Simulation summary

GeSi2Se6 [C2/c] | r2SCAN+rVV10 | shear modulus: 17.6 GPa | Young's modulus: 43.4 GPa | Poisson ratio: 0.23 | density: 4.28 g/cm³ | hydrostatic bulk modulus: 26.5 GPa | universal anisotropy index: 1.9
CaCo3(P2O7)2 [P21/c] | r2SCAN+U | shear modulus: 51.5 GPa | Young's modulus: 132 GPa | Poisson ratio: 0.28 | density: 3.78 g/cm³ | hydrostatic bulk modulus: 100 GPa | universal anisotropy index: 0.21